DFT results

crystal & symmetry & system & theory & remark & result & measured \\
\hline
cobalt(II) tellurite (CoTeO3) & Pnma & for T = 600 K & r2SCAN+U & - & lattice thermal conductivity 1.9 W/(m K); isotopically pure lattice thermal conductivity 1.9 W/(m K); lattice thermal conductivity in 100 nm grains 1.7 W/(m K); lattice thermal diffusivity 0.60 mm²/s; isochoric heat capacity 3.20 MJ/(m³ K); heat capacity weighted anharmonic linewidth percent of frequency 6.5 & - \\
gallium sesquioxide (Ga2O3) & P6_3/mmc & for T = 300 K & r²SCAN & - & lattice thermal conductivity 6.2 W/(m K); isotopically pure lattice thermal conductivity 6.2 W/(m K); lattice thermal conductivity in 100 nm grains 5.0 W/(m K); lattice thermal diffusivity 2.0 mm²/s; isochoric heat capacity 3.04 MJ/(m³ K); heat capacity weighted anharmonic linewidth percent of frequency 4.2 & Ga2O3 (β, C2/m): thermal conductivity = 0.2 W/(cm K) \\
MnMgCa2Se4 & P2/m & for T = 300 K & r²SCAN & - & lattice thermal conductivity 3.4 W/(m K); isotopically pure lattice thermal conductivity 3.4 W/(m K); lattice thermal conductivity in 100 nm grains 2.6 W/(m K); lattice thermal diffusivity 2.0 mm²/s; isochoric heat capacity 1.71 MJ/(m³ K); heat capacity weighted anharmonic linewidth percent of frequency 2.4 & - \\
Gd2W2O9 & P-1 & at 600 K & r²SCAN & - & lattice thermal conductivity 1.6 W/(m K); isotopically pure lattice thermal conductivity 1.6 W/(m K); lattice thermal conductivity in 100 nm grains 1.5 W/(m K); lattice thermal diffusivity 0.53 mm²/s; isochoric heat capacity 3.01 MJ/(m³ K); heat capacity weighted anharmonic linewidth percent of frequency 5.8 & - \\
Sr6YRhB6O18 & R-3 & for T = 300 K & r²SCAN & - & lattice thermal conductivity (a) 2.0 W/(m K); lattice thermal conductivity (b) 2.0 W/(m K); lattice thermal conductivity (c) 2.4 W/(m K) & - \\
hafnium digermanide (HfGe2) & Cmcm & for T = 600 K & r²SCAN & metallic, and in good metals electrons carry most of the heat; by r2SCAN, their part is 28 W/(m K) at 300 K; the lattice part leaves out scattering by electrons, so may be too high & lattice thermal conductivity (a) 7.0 W/(m K); lattice thermal conductivity (b) 2.5 W/(m K); lattice thermal conductivity (c) 8.1 W/(m K) & - \\
pentalithium gallate (Li5GaO4) & Pbca & for T = 300 K & r²SCAN & - & lattice thermal conductivity 6.2 W/(m K); isotopically pure lattice thermal conductivity 6.2 W/(m K); lattice thermal conductivity in 100 nm grains 4.1 W/(m K); lattice thermal diffusivity 2.0 mm²/s; isochoric heat capacity 3.15 MJ/(m³ K); heat capacity weighted anharmonic linewidth percent of frequency 2.2 & - \\
Ca3BN3 & P4/mmm & for T = 300 K & r²SCAN & - & lattice thermal conductivity 11 W/(m K); isotopically pure lattice thermal conductivity 11 W/(m K); lattice thermal conductivity in 100 nm grains 7.8 W/(m K); lattice thermal diffusivity 4.9 mm²/s; isochoric heat capacity 2.16 MJ/(m³ K); heat capacity weighted anharmonic linewidth percent of frequency 1.6 & - \\